Simulation summary

Within HSE03, GaAu$_4$Hf [Cmmm] is found to have a unit cell volume of 212.8 Å³, a number of formula units Z of 2 and a volume per atom of 17.73 Å³.
Within optPBE-vdW, AuTi$_3$ [Cmcm] is found to have a unit cell volume of 273.7 Å³, a number of formula units Z of 4 and a volume per atom of 17.11 Å³.
Within PBE, Ni$_2$EuGe$_2$ [I4/mmm] is found to have a unit cell volume (Z = 2) of 172.0 Å³.
Within r2SCAN, Ga$_3$Pd$_4$Co [Pbam] is found to have a unit cell volume (16 atoms) of 226.7 Å³ and a volume per atom of 14.17 Å³.